crystal & space group & theory & result \\
\hline
Ga$_{2}$MgO$_{6}$Sn & P$\bar{3}$m1, #164 & MACE-MPA-0+D3(BJ) (machine-learned potential) & unit cell volume (Z = 1) 122.2 Å³ \\
AsNbPTa & Cm, #8 & r²SCANh & unit cell volume (16 atoms) 264.3 Å³; volume per atom 16.52 Å³ \\
CrGaF6 & P-3 & DFT-r2SCAN & unit cell volume 276.9 Å³; number of formula units Z 3 \\
CaNi3ZnAl & P2/m & vdW-DF & unit cell volume (6 atoms) 93.94 Å³ \\